Computed values

Task: estimate the r2SCAN with spin–orbit coupling result for MgFeIr₆ (P4/mmm, no. 123).
Answer: anisotropy constant K 4.24 MJ/m³

Task: estimate the r2SCAN with spin–orbit coupling result for Ni₂Rh₃Ir₂ (P-1, no. 2).
Answer: anisotropy constant K 1.60 MJ/m³, magneto-crystalline anisotropy energy E_MCA 0.46 meV per magnetic atom, μ₀H_a 16 T, magnetic hardness parameter κ 5.60 and net spin magnetization 0.25 T

Q: What does r2SCAN with spin–orbit coupling give for MnZnSb (P21/m)?
A: The anisotropy constant K is 0.31 MJ/m³ and the magneto-crystalline anisotropy energy E_MCA is 0.11 meV per magnetic atom.

Task: estimate the r2SCAN with spin–orbit coupling result for Ti3Mn2Rh (P4/mmm).
Answer: anisotropy constant K -0.028 MJ/m³ and net spin magnetization 0.09 T

Q: What does r2SCAN with spin–orbit coupling give for Nb₃CrB₇ (Cmcm, no. 63)?
A: The anisotropy constant K is 0.012 MJ/m³ and the net spin magnetization is 0.13 T.

Q: What does r2SCAN with spin–orbit coupling give for Hf₂VAl₃ (R-3m, no. 166)?
A: The anisotropy constant K is 0.92 MJ/m³ and the magneto-crystalline anisotropy energy E_MCA is 0.60 meV per magnetic atom.

Q: What does r2SCAN with spin–orbit coupling give for Y₃FeCo₈ (R-3m, no. 166)?
A: The anisotropy constant K is 1.78 MJ/m³, the magneto-crystalline anisotropy energy E_MCA is 0.22 meV per magnetic atom, the μ₀H_a is 5.2 T, the magnetic hardness parameter κ is 1.74, the theoretical maximum energy product is 148 kJ/m³ and the net spin magnetization is 0.86 T.

Task: estimate the r2SCAN with spin–orbit coupling result for FeMoO4Cl (P4/nmm).
Answer: anisotropy constant K -0.95 MJ/m³ and magneto-crystalline anisotropy energy E_MCA -0.70 meV per magnetic atom